optB88-vdW predicts that CuBiTeCl₂ [Cmcm, no. 63] has a unit cell volume (20 atoms) of 533.8 Å³.